Calculated properties

Calculations on diffusion of interstitial Ni in GeO2 (α-quartz, q = +2, unpaired electrons: 2) with RPA+ on HSE06's orbitals (remark: this method missed its lab check) yield a migration barrier (along [0 0 1]) of 0.13 eV.
With RPA+ on HSE06's orbitals, we obtain for diffusion of interstitial Cr in SiC (4H, q = +1, unpaired electrons: 1) (remark: If the spin changes on the way, to 3 unpaired electrons, the barrier in r2SCAN could be as low as 3.01 eV; If the spin changes on the way, to 3 unpaired electrons, the barrier in HSE06 could be as low as 3.01 eV; If the spin changes on the way, to 5 unpaired electrons, the barrier in r2SCAN in the smaller cell could be as low as 3.12 eV; this method missed its lab check) a migration barrier (within the (0 0 1) plane) of 3.50 eV.
With HSE06 hybrid DFT, we obtain for diffusion of interstitial Ge in La2O3 [P-3m1, trigonal] (hexagonal, q = 0) (remark: The lowest form's or the saddle's largest moves, in the smaller cell and then in HSE06, add up to over 0.8 Å, so HSE06's value is less sure) a migration barrier (within the (0 0 1) plane) of 0.85 eV.
Calculations on diffusion of interstitial Ni in BN [P6_3/mmc, hexagonal] (hexagonal, q = 0) with r2SCAN meta-GGA yield a migration barrier (within the (0 0 1) plane) of 0.03 eV.
Calculations on Ba vacancy migration in HfBaSi3O9 [P-6c2, hexagonal] (ion charge: 2, path: the easiest) with r2SCAN on a learned potential's paths yield a migration barrier of 1.64 eV.
Calculations on Ni migration by the interstitial mechanism in C (diamond-cubic, charge 0) with RPA+ on HSE06's orbitals yield a migration barrier (in all three dimensions) of 0.41 eV.
With r2SCAN meta-GGA, we obtain for diffusion of interstitial vanadium in HfO2 (polar orthorhombic, q = +2, unpaired electrons: 3) (remark: r2SCAN's barrier changed by +0.32 eV from the smaller supercell to the larger, so it may not be converged in the cell's size; this method missed its lab check) a migration barrier (along [0 0 1]) of 2.95 eV.
Calculations on diffusion of interstitial Ni in Al2O3 [R-3c, rhombohedral] (corundum, q = 0) with HSE06 hybrid DFT yield a migration barrier (in all three dimensions) of 1.50 eV.